Simulation summary

Calculations on the W-Ta compound W$_2$Ta (space group No. 139) with r²SCAN yield a lowest zone-center optical phonon frequency (negative if imaginary) of 162.4 1/cm, a ρ$_{ph}$(300 K) in the ab plane of 4.033 uOhm cm, a phonon contribution to the c-axis resistivity at 300 K of 5.013 uOhm cm, a λ$_{ep}$ of 0.171 and an electronic mean free path at T = 300 K of 25.30 nm.

Calculations on ThCO$_4$ (space group No. 141) with r²SCAN yield a Debye-averaged speed of sound of 2.77 km/s, a highest acoustic velocity v$_{max}$ over all propagation directions of 8.00 km/s, a lowest elastic wave velocity along any direction of 0.90 km/s, a polycrystalline acoustic impedance of 42.0 MRayl and an amorphous limit of the lattice thermal conductivity at 300 K from the Cahill model of 1.03 W/mK.

Calculations on K8OF3 (space group R-3m) with r2SCAN+rVV10 yield a smallest principal plasma frequency ħω_p of 0.39 eV, a solar absorptance of a flat surface of 51 %, a localised surface plasmon Q factor (−ε$_1$/ε$_2$) for 633 nm light of 0.00 and an optical reflectance for 633 nm light of 56 %.

Calculations on strontium monosilicide (SrSi) (space group No. 63) with GGA-PBEsol (remark: doubtful) yield a mean carrier speed at the Fermi energy of 3.556 10⁵ m/s.

Calculations on the Au-Cu-Sn compound AuCuSn$_2$ (space group No. 164) with GGA-PBE yield an atomic volume of 21.5 Å^3/atom.

With r²SCAN, we obtain for calcium copper nitride (CaCuN) (space group No. 123) a ρ of 4.26 g cm⁻³, an energy relative to competing phases of 89 meV atom⁻¹ and an energy of cohesion of 4.16 eV/atom.

With PET-OMAD, anharmonic (SCPH) (on a structure that the potential relaxed and DFT didn't), we obtain for the Cs-Na-Bi compound Cs$_2$NaBi (space group No. 194) (temperature: 300) a static ω$_{min}$ in the supercell (SCPH, ML potential, T = 300 K) of 15 1/cm, a static-limit frequency of the lowest-lying mode that doubles the unit cell, from SCPH at 300 K with a machine-learned force field of 15 1/cm, a degree of anharmonicity σ at 300 K from SCPH with a machine-learning potential of 0.32, a SCPH phonon free energy at 300 K using a machine learning interatomic potential of -99.7 meV atom⁻¹ and an onset temperature of phonon stability (SCPH, ML potential) of 0.0 K.

With r2SCAN+rVV10, we obtain for Ba2CuO2Br (space group R-3m) a ρ of 4.85 g cm⁻³, an energy relative to competing phases of -6 meV atom⁻¹ and an energy of cohesion of 4.90 eV/atom.